P63mc GaN(11-20) on R-3m CdCN2(11-20), fit 3 | r²SCAN+rVV10 with HSE06 band edges | band offset VBM(GaN) − VBM(CdCN2) -0.392 eV | band offset CBM(GaN) − CBM(CdCN2) -0.790 eV
Cmcm KCuO2(010) on Fm-3m SrS(100) | r²SCAN+rVV10 with HSE06 band edges | band offset VBM(KCuO2) − VBM(SrS) -0.445 eV | band offset CBM(KCuO2) − CBM(SrS) -0.919 eV
F-43m AlP(100) on F-43m ZnS(100), fit 2 | r²SCAN+rVV10 with HSE06 band edges | band offset VBM(AlP) − VBM(ZnS) 0.26 eV
cubic zinc sulfide (100)/hexagonal gallium nitride (11-20) stack | r²SCAN+rVV10 with HSE06 band edges | band offset VBM(ZnS) − VBM(GaN) -0.305 eV | band offset CBM(ZnS) − CBM(GaN) -0.100 eV
I-42d ZnGeAs2(100) on I-42d CdSnP2(100), fit 2 | r²SCAN+rVV10 (remark: not checked against measurements) | band offset VBM(ZnGeAs2) − VBM(CdSnP2) 0.39 eV | band offset CBM(ZnGeAs2) − CBM(CdSnP2) 0.15 eV
Pmc21 AlGaN2(010) [wurtzite (10-10)] on R-3m CuGaO2(11-20) | r²SCAN+rVV10 with HSE06 band edges | band offset VBM(AlGaN2) − VBM(CuGaO2) -0.46 eV | band offset CBM(AlGaN2) − CBM(CuGaO2) 1.49 eV
tetragonal iron trigallide (001)/tetragonal Cu2CdSiTe4 (001) stack | r²SCAN+rVV10 with HSE06 band edges | band offset VBM(FeGa3) − VBM(Cu2CdSiTe4) 0.421 eV | band offset CBM(FeGa3) − CBM(Cu2CdSiTe4) 0.202 eV
tetragonal tin monoxide (001)/orthorhombic tin monosulfide (100) stack | r²SCAN+rVV10 with HSE06 band edges | band offset VBM(SnO) − VBM(SnS) 0.417 eV
I-42d CuGaSe2(110) on F-43m CuBr(110) | HSE06 (remark: this method missed its lab check) | band offset VBM(CuGaSe2) − VBM(CuBr) 0.15 eV | band offset CBM(CuGaSe2) − CBM(CuBr) -0.66 eV
Cmc21 Ca3Ti2O7(100) on I4/mmm CaO2(001) | r²SCAN+rVV10 with HSE06 band edges | band offset VBM(Ca3Ti2O7) − VBM(CaO2) 0.863 eV
hexagonal SrIn2P2 (0001)/silica (001) [P4_12_12] stack | r²SCAN+rVV10 with HSE06 band edges | band offset VBM(SrIn2P2) − VBM(SiO2) 3.88 eV | band offset CBM(SrIn2P2) − CBM(SiO2) -2.67 eV
I-42d CdSiAs2(110) on I-42d AgGaS2(110), fit 2 | r²SCAN+rVV10 with HSE06 band edges (remark: this method missed its lab check) | band offset VBM(CdSiAs2) − VBM(AgGaS2) 1.13 eV | band offset CBM(CdSiAs2) − CBM(AgGaS2) 0.31 eV
orthorhombic magnesium silicon nitride (010)/tetragonal Si3Ge (112) [diamond structure (110)] stack | r²SCAN+rVV10 with HSE06 band edges | band offset VBM(MgSiN2) − VBM(Si3Ge) -2.69 eV | band offset CBM(MgSiN2) − CBM(Si3Ge) 2.08 eV
rhombohedral indium borate (10-11)/monoclinic ScAl3N4 (010) [wurtzite (11-20)] stack | r²SCAN+rVV10 with HSE06 band edges | band offset VBM(InBO3) − VBM(ScAl3N4) -1.45 eV | band offset CBM(InBO3) − CBM(ScAl3N4) -1.73 eV
P-3m1 SnSe2(0001) on P4/nmm SrTiN2(001) | r²SCAN+rVV10 with HSE06 band edges | band offset VBM(SnSe2) − VBM(SrTiN2) -0.624 eV | band offset CBM(SnSe2) − CBM(SrTiN2) -1.27 eV
Fd-3m Lu2Ti2O7(110) on Fd-3m ZnAl2S4(110) | r²SCAN+rVV10 with HSE06 band edges | band offset VBM(Lu2Ti2O7) − VBM(ZnAl2S4) -1.65 eV | band offset CBM(Lu2Ti2O7) − CBM(ZnAl2S4) -0.79 eV
P63/mmc MoS2(0001) on Fm-3m GeTe(111) | r²SCAN+rVV10 with HSE06 band edges | band offset VBM(MoS2) − VBM(GeTe) -1.15 eV | band offset CBM(MoS2) − CBM(GeTe) 0.02 eV
cubic sodium selenide (111)/cubic barium stannate (110) stack | r²SCAN+rVV10 with HSE06 band edges | band offset VBM(Na2Se) − VBM(BaSnO3) 2.29 eV | band offset CBM(Na2Se) − CBM(BaSnO3) 2.65 eV
trigonal lanthanum oxide (0001)/trigonal Ho2O2Se (0001) stack | r²SCAN+rVV10 with HSE06 band edges (remark: 4f levels left out) | band offset VBM(La2O3) − VBM(Ho2O2Se) -2.58 eV | band offset CBM(La2O3) − CBM(Ho2O2Se) -0.271 eV
cubic cadmium sulfide (110)/cubic boron nitride (110) stack | r²SCAN+rVV10 with HSE06 band edges | band offset VBM(CdS) − VBM(BN) 0.785 eV | band offset CBM(CdS) − CBM(BN) -2.90 eV
orthorhombic gadolinium orthogallate (100)/tetragonal copper aluminum disulfide (110) stack | r²SCAN+rVV10 with HSE06 band edges (remark: 4f levels left out) | band offset VBM(GdGaO3) − VBM(CuAlS2) -2.86 eV | band offset CBM(GdGaO3) − CBM(CuAlS2) -0.17 eV
monoclinic Ag2SiS3 (001)/tetragonal BaZrN2 (001) stack | r²SCAN+rVV10 with HSE06 band edges | band offset VBM(Ag2SiS3) − VBM(BaZrN2) -1.81 eV | band offset CBM(Ag2SiS3) − CBM(BaZrN2) -1.28 eV
cubic indium phosphide (100)/cubic calcium selenide (100) stack | r²SCAN+rVV10 with HSE06 band edges | band offset VBM(InP) − VBM(CaSe) 0.91 eV | band offset CBM(InP) − CBM(CaSe) -0.56 eV
P-4m2 InGaP2(100) [zincblende (110)] on I4/mmm K2HgO2(001) | r²SCAN+rVV10 with HSE06 band edges | band offset VBM(InGaP2) − VBM(K2HgO2) -0.673 eV | band offset CBM(InGaP2) − CBM(K2HgO2) -2.18 eV
cubic zinc telluride (100)/cubic magnesium selenide (100) stack | r²SCAN+rVV10 with HSE06 band edges | band offset VBM(ZnTe) − VBM(MgSe) 1.10 eV | band offset CBM(ZnTe) − CBM(MgSe) 0.598 eV
orthorhombic MgTe2O5 (001)/cubic indium arsenide (110) stack | r²SCAN+rVV10 with HSE06 band edges | band offset VBM(MgTe2O5) − VBM(InAs) -0.70 eV | band offset CBM(MgTe2O5) − CBM(InAs) 2.28 eV
R-3m CuRhO2(01-12) on Fd-3m MgRh2O4(100) | r²SCAN+rVV10 with HSE06 band edges | band offset VBM(CuRhO2) − VBM(MgRh2O4) 0.613 eV | band offset CBM(CuRhO2) − CBM(MgRh2O4) -0.213 eV
indium monoselenide (0001) [P-6m2]/monoclinic Gd3BiO3 (20-1) stack | r²SCAN+rVV10 with HSE06 band edges (remark: 4f levels left out) | band offset VBM(InSe) − VBM(Gd3BiO3) -1.10 eV | band offset CBM(InSe) − CBM(Gd3BiO3) -0.62 eV
tetragonal copper indium sulfide (101)/tetragonal copper gallium diselenide (101) stack, lattice match 2 | r²SCAN+rVV10 with HSE06 band edges (remark: not checked against measurements) | band offset VBM(CuInS2) − VBM(CuGaSe2) -0.23 eV | band offset CBM(CuInS2) − CBM(CuGaSe2) -0.40 eV
cubic calcium telluride (100)/cubic YNiSb (100) stack | r²SCAN+rVV10 with HSE06 band edges | band offset VBM(CaTe) − VBM(YNiSb) -1.47 eV | band offset CBM(CaTe) − CBM(YNiSb) 0.149 eV
tetragonal Ca4Sb2O (001)/cubic strontium telluride (100) stack, lattice match 2 | r²SCAN+rVV10 with HSE06 band edges | band offset VBM(Ca4Sb2O) − VBM(SrTe) 0.766 eV | band offset CBM(Ca4Sb2O) − CBM(SrTe) -0.0669 eV
orthorhombic scandium(III) selenide (001)/cubic sodium iodide (100) stack, lattice match 2 | r²SCAN+rVV10 with HSE06 band edges | band offset VBM(Sc2Se3) − VBM(NaI) 1.72 eV | band offset CBM(Sc2Se3) − CBM(NaI) -1.50 eV